First-principles data

When LaSiTe₃ (P2₁/c, no. 14) (light: 520, lifetime: 1, gap: G0W0, bands: semilocal) is calculated with G0W0 from r2SCAN, with r2SCAN's spin-orbit correction, the calculated band-gap energy (Eg) in the PV cell is 2.31 eV.